Simulation summary

| compound | symmetry | method | result |
|---|---|---|---|
| GaAlN<sub>2</sub> | P2/m | PBEsol | unit-cell volume 106.3 Å³; number of formula units Z 3; volume per atom 8.857 Å³ |
| KCaFeBr5 | C2/c | r2SCAN+U+rVV10 | cell volume 1063 Å³; number of atoms in the cell 32 |
| bismuth vanadate (BiVO<sub>4</sub>) | I4/mcm | PBE | unit cell volume (24 atoms) 313.7 Å³ |
| Cd<sub>2</sub>HgSTe<sub>2</sub> | Imm2 | PET-MAD-S 1.6 (machine-learned potential) | conventional cell volume (12 atoms) 382.8 Å³ |
| barium dititanate (BaTi<sub>2</sub>O<sub>5</sub>) | Pnma | r2SCAN+rVV10 | cell volume V 434.9 Å³; number of atoms in the cell 32 |
| Sr<sub>2</sub>SH<sub>2</sub> | P-3m1 | r2SCAN | volume of the conventional unit cell (Z = 1) 106.0 Å³ |
| MgSc<sub>2</sub>SiO<sub>6</sub> | I4/m | MACE-MPA-0 (machine-learned potential) | unit cell volume (Z = 2) 195.4 Å³ |
| Cs<sub>3</sub>PuO<sub>4</sub>(OH)<sub>2</sub>·H<sub>2</sub>O | P2<sub>1</sub>/c | r2SCAN+U | cell volume V 988.2 Å³; number of atoms in the cell 60 |
| Ra2Cu2VF12 | P-1 | r2SCAN+U | unit cell volume (Z = 1) 239.5 Å³ |
| NbPtIr<sub>4</sub> | F-43m | r2SCAN-L | unit cell volume 385.1 Å³; number of atoms in the cell 24 |
| VMoGe2Si2 | F222 | PET-OMat-S (machine-learned potential) | unit cell volume (24 atoms) 341.4 Å³ |
| CdZnO2 | P-4m2 | LDA | unit cell volume 53.62 Å³; number of atoms in the cell 4 |
| Ti<sub>2</sub>NbB<sub>4</sub> | Immm | PET-MAD-S 1.6 (machine-learned potential) | conventional cell volume 139.5 Å³; number of formula units Z 2 |
| Cd<sub>3</sub>TiRh<sub>4</sub> | P4/mmm | r2SCAN | unit cell volume (8 atoms) 126.1 Å³ |
| Ca<sub>2</sub>Co<sub>5</sub>Si<sub>4</sub> | Fmmm | r2SCAN | unit cell volume 648.1 Å³; number of atoms in the cell 44 |
| MgGaP | P4/nmm | BEEF-vdW | cell volume V 120.4 Å³; number of formula units Z 2 |